| formula | space group | theory | onset of direct absorption at 1 per μm [eV] | calculated onset above band gap [eV] | onset of direct absorption at 10 per μm [eV] | direct absorption at 589 nm [per μm] | efficiency of an ideal solar cell 0.5 μm thick by direct absorption [%] |
|---|---|---|---|---|---|---|---|
| K2AgMnBr5 | No. 36 | r2SCAN+U+rVV10 shifted to the HSE06 gap | 4.27 | 0.29 | 4.95 | 0.00 | 0.0 |